Simulation summary

Calculations on tetragonal RhLaBC [P4/nmm, no. 129] with rev-vdW-DF2 yield a unit cell volume (Z = 2) of 117.3 Å³. With rev-vdW-DF2, we obtain for trigonal Ta3Sn3C4Ge2 [P3m1, no. 156] a unit cell volume (Z = 1) of 218.3 Å³ and a volume per atom of 18.19 Å³.